DFT results

* CsCuHfTe3 (P21/m), temperature: 600, bands: hse06: Boltzmann transport with scattering in proportion to the density of states (r2SCAN's bands fitted to HSE06's, with spin-orbit coupling) Seebeck coefficient S at 600 K and zero doping for a scattering rate proportional to the density of states 213 uV/K